First-principles data

We ran PBEsol+DMFT on tetragonal Al2NbPt (P4/mmm, no. 123) (-1.5% [001] uniaxial strain) and found that its Sommerfeld coefficient γ is 5.672 mJ/(mol K²). When Fe5Sn2Si (Cmmm) is calculated with PBEsol+DMFT (remark: not the ground state), the Sommerfeld coefficient γ is 64.120 mJ/(mol K²).